## C10H8Br2CdI2N2 (P21/c)
r2SCAN + spin-orbit coupling results
VB spin splitting: 0.00 meV
valence-band spin-splitting coefficient α: 0.00 eV Å
spin-orbit-induced spin splitting in the conduction band: 0.00 meV
conduction-band spin-splitting coefficient α: 0.00 eV Å

## GaZr2(PO4)3 (R-3c)
r2SCAN + spin-orbit coupling results
VB spin splitting: 0.00 meV
valence-band spin-splitting coefficient α: 0.00 eV Å
spin-orbit-induced spin splitting in the conduction band: 0.00 meV
conduction-band spin-splitting coefficient α: 0.00 eV Å

## C14H13NO4S (P2_1)
r2SCAN + spin-orbit coupling results
VB spin splitting: 0.00 meV
spin-orbit-induced spin splitting in the conduction band: 0.00 meV

## Rb2HgCl4 (P2_1/m)
r2SCAN + spin-orbit coupling results
VB spin splitting: 0.00 meV
valence-band spin-splitting coefficient α: 0.00 eV Å
spin-orbit-induced spin splitting in the conduction band: 0.00 meV
conduction-band spin-splitting coefficient α: 0.00 eV Å

## KHg2InF8 (P-1)
r2SCAN + spin-orbit coupling results
VB spin splitting: 0.00 meV
valence-band spin-splitting coefficient α: 0.00 eV Å
spin-orbit-induced spin splitting in the conduction band: 0.00 meV
conduction-band spin-splitting coefficient α: 0.00 eV Å

## Sr7H12Br2 (P-6)
r2SCAN + spin-orbit coupling results
VB spin splitting: 0.00 meV
spin-orbit-induced spin splitting in the conduction band: 17 meV

## C6H6N2O5 (P-1)
r2SCAN + spin-orbit coupling results
VB spin splitting: 0.00 meV
valence-band spin-splitting coefficient α: 0.00 eV Å
spin-orbit-induced spin splitting in the conduction band: 0.00 meV
conduction-band spin-splitting coefficient α: 0.00 eV Å

## Ta2Rh2GaSb (I-42d)
r2SCAN + spin-orbit coupling results
VB spin splitting: 10 meV
valence-band spin-splitting coefficient α: 0.23 eV Å
spin-orbit-induced spin splitting in the conduction band: 0.00 meV
conduction-band spin-splitting coefficient α: 0.10 eV Å

## SrGeSe2 (Pmc2_1)
r2SCAN + spin-orbit coupling results
VB spin splitting: 45 meV
spin-orbit-induced spin splitting in the conduction band: 21 meV
conduction-band spin-splitting coefficient α: 0.24 eV Å